DFT results

compound & space group & theory & result \\
\hline
LaPTe & #11 & r²SCAN+rVV10 & absorptive part of the interband relative permittivity at 3 eV 11; absorptive part of the interband relative permittivity at 5 eV 11 \\
Al₄Pd₅Pt₄ & #87 & r2SCAN & second-order elastic constant C11 245 GPa; second-order elastic constant C12 164 GPa; second-order elastic constant C13 161 GPa; second-order elastic constant C33 279 GPa; second-order elastic constant C44 63.9 GPa; second-order elastic constant C66 55.0 GPa \\
GaIr₂Mn₂SiTi₂ & #115 & r2SCAN & Bader partial charge averaged over Ti sites 1.43 e; Bader partial charge averaged over Mn sites 0.05 e; Bader partial charge averaged over Ir sites -1.80 e; Bader partial charge averaged over Ga sites 0.29 e; Bader partial charge averaged over Si sites 0.34 e \\
Bi₂IrY₆ & #189 & r²SCAN+rVV10 & electronic DOS at the Fermi energy 0.46 per eV per atom \\